| Formula | Space group | experiment | Functional | Isobaric heat capacity Cp at room temperature from r2SCAN with a Hubbard U correction [J/(mol K)] |
|---|---|---|---|---|
| Bi2FeGaO6 | P1 | - | r2SCAN+U, quasi-harmonic to first order, at constant pressure, with the electrons' part, if any | 201 |
| Na₄Cu₃FeO₈ (sodium copper iron oxide) | R3̄m | - | r2SCAN+U, quasi-harmonic to first order, at constant pressure, with the electrons' part, if any | 330 |
| LiNbO3-type PbNiO₃ | - | - | r2SCAN+U, quasi-harmonic to first order, at constant pressure, with the electrons' part, if any | 102.0 |
| pyroxmangite (MnSiO₃) | - | MnSiO3 (rhodonite, P-1): heat capacity 86.4 J/(mol K) (298.15 K) | r2SCAN+U, quasi-harmonic to first order, at constant pressure, with the electrons' part, if any | 86.0 |
| BaMn₂O₄ (barium manganese oxide) | P2₁/m | - | r2SCAN+U, quasi-harmonic to first order, at constant pressure, with the electrons' part, if any | 142.1 |
| GaTiSbO6 | P42nm | - | r2SCAN+U, quasi-harmonic to first order, at constant pressure, with the electrons' part, if any | 164.7 |
| Pt₂TiO₆ (platinum titanium oxide) | Pnma | - | r2SCAN+U, quasi-harmonic to first order, at constant pressure, with the electrons' part, if any | 161.1 |
| BaMnO₃ (barium manganese oxide) | P6₃cm | - | r2SCAN+U, quasi-harmonic to first order, at constant pressure, with the electrons' part, if any | 97.5 |
| Pb₂MoO₄ (lead molybdenum oxide) | P4̄2₁c | - | r2SCAN+U, quasi-harmonic to first order, at constant pressure, with the electrons' part, if any | 145.6 |